Simulation summary

Task: estimate the hybrid DFT (HSE06) result for CuCr2O6 (P-1).
Answer: electronic permittivity 5.16, refractive index 2.27, birefringence 0.237, reflectance below the gap 0.151 and electronic polarisability 15.2 Å³ per formula unit